Simulation summary

At the PBEsol level, C2 Mo1 W1 [Pmm2, No. 25] shows a cell volume of 40.88 Å³, a number of formula units Z of 1 and a volume per atom of 10.22 Å³.
According to r²SCAN+rVV10, S1 Sc2 Si1 [R-3m, No. 166] has a cell volume V (hexagonal axes, Z = 3) of 228.3 Å³.
According to PET-OMat-S+D3(BJ) (machine-learned potential), Pt1 S2 Se2 Sn1 [Pm, No. 6] has a volume of the unit cell (6 atoms) of 126.7 Å³.
According to PET-OMAD-S (machine-learned potential), Hg4 Mg1 S5 Se1 Zn1 [Cm, No. 8] has a cell volume V of 580.8 Å³ and a number of atoms in the cell of 24.